Computed values

compound; symmetry; theory; remark; result
half-Heusler ZrPdPb; -; r2SCAN+rVV10; -; unit cell volume (Z = 4) 263.9 Å³
tetragonal In2SbAs; P-4m2; PBE+D3(BJ); -; "unit cell volume 126.0 Å³; number of formula units Z 1; volume per atom 31.51 Å³"
Na3Ga3SiSe8; P4/nbm; r2SCAN+rVV10; -; cell volume (Z = 2) 751.5 Å³
white tin (tin); -; MS2; -; cell volume (4 atoms) 106.0 Å³
orthorhombic Cd2ZnS2Se; Imm2; PET-OMat-S (machine-learned potential); -; cell volume V (12 atoms) 302.8 Å³
trigonal intermetallic Co2AuCuSn4; P-3m1; PBEsol; -; "unit cell volume (8 atoms) 144.8 Å³; volume per atom 18.10 Å³"
orthorhombic ordered Zr0.25Ti0.75Ni2; Immm; EAM (force field); doubtful: it relaxed to a cell whose proportions differ from the given one's by over 8%; "cell volume 316.8 Å³; number of atoms in the cell 24; volume per atom 13.20 Å³"
V6CN5; Amm2; HSE06; -; conventional cell volume (Z = 2) 217.2 Å³
CrVO4-type GaPO4; Cmcm; r2SCAN; -; volume of the unit cell (Z = 4) 247.2 Å³
tetragonal intermetallic Sc5Co4Al; P4/mmm; r2SCAN; -; "conventional cell volume (Z = 1) 163.8 Å³; volume per atom 16.38 Å³"
orthorhombic barium zirconate; Imma; optPBE-vdW; -; "unit-cell volume (20 atoms) 303.5 Å³; volume per atom 15.18 Å³"
tetragonal Sr4Cu4ScAl3N4; I4mm; PBEsol; -; volume of the conventional unit cell (32 atoms) 557.2 Å³